Computed values

CuInSn2 [R3m]
functional: DFT-r2SCAN
reflectance at 450 nm: 76 %
reflectance at 550 nm: 73 %
reflectance at 633 nm: 77 %
reflectance at 650 nm: 78 %

orthorhombic Sr-Pt-Al compound Sr3Pt2Al9 [Immm]
functional: DFT-r2SCAN
reflectance at 450 nm: 54 %
reflectance at 550 nm: 53 %
reflectance at 633 nm: 54 %
reflectance at 650 nm: 55 %

Ba6Sn2NS [Fm-3m]
functional: r2SCAN+rVV10
reflectance at 450 nm: 41 %
reflectance at 550 nm: 36 %
reflectance at 633 nm: 33 %
reflectance at 650 nm: 33 %

Ti3AuH3 [Pm-3n]
functional: DFT-r2SCAN
reflectance at 450 nm: 52 %
reflectance at 550 nm: 56 %
reflectance at 633 nm: 53 %
reflectance at 650 nm: 54 %

monoclinic Mg-Pd-Zn compound Mg2Pd2Zn3 [C2/m]
functional: DFT-r2SCAN
reflectance at 450 nm: 60 %
reflectance at 550 nm: 76 %
reflectance at 633 nm: 81 %
reflectance at 650 nm: 82 %

tetragonal Mg-In-Ga compound Mg3In6Ga2 [I4/mmm]
functional: DFT-r2SCAN
reflectance at 450 nm: 77 %
reflectance at 550 nm: 77 %
reflectance at 633 nm: 73 %
reflectance at 650 nm: 73 %

monoclinic Mg-Ni compound Mg5Ni [C2/m]
functional: DFT-r2SCAN
reflectance at 450 nm: 78 %
reflectance at 550 nm: 77 %
reflectance at 633 nm: 74 %
reflectance at 650 nm: 73 %

tetragonal Sr-Pd-Au-Bi compound Sr2Pd3AuBi4 [P-4m2]
functional: r2SCAN+rVV10
reflectance at 450 nm: 41 %
reflectance at 550 nm: 42 %
reflectance at 633 nm: 51 %
reflectance at 650 nm: 53 %

orthorhombic La2NiN (lanthanum nickel nitride) [Cmcm]
functional: DFT-r2SCAN
reflectance at 450 nm: 44 %
reflectance at 550 nm: 48 %
reflectance at 633 nm: 48 %
reflectance at 650 nm: 48 %

Sc2RuGa2 [C2/m]
functional: DFT-r2SCAN
reflectance at 450 nm: 47 %
reflectance at 550 nm: 51 %
reflectance at 633 nm: 55 %
reflectance at 650 nm: 56 %

hexagonal Lu-Cu-Sn compound LuCuSn [P63/mmc]
functional: DFT-r2SCAN
reflectance at 450 nm: 36 %
reflectance at 550 nm: 52 %
reflectance at 633 nm: 64 %
reflectance at 650 nm: 64 %